Simulation summary

* silver(II) fluoride (I4/mcm): r²SCAN total spin moment 0.00 μB per formula unit
* Pu₂Ba₃O₇ (I4/mmm): r²SCAN total spin moment 0.00 μB per formula unit
* Al₂Ni₅Co (I4/mmm): GGA-PBEsol total spin moment 2.55 μB per formula unit
* Mn₆CN₂ (P3̄1m): GGA-PBEsol (remark: other calculations of this phase find no net moment) total spin moment 10.54 μB per formula unit
* RuP4O11 (P21/c): r2SCAN+rVV10 total spin moment 0.00 μB per formula unit
* V₄SrO₁₀ (P1̄): r²SCAN (remark: the magnetic order is undecided) total spin moment 2.00 μB per formula unit
* InAu₂Ti (P4/mmm): WC (remark: another spin order may be lower) total spin moment 0.76 μB per formula unit
* VTa₈Zn₇O₂₈ (P1): r²SCAN (remark: the magnetic order is undecided) total spin moment 3.00 μB per formula unit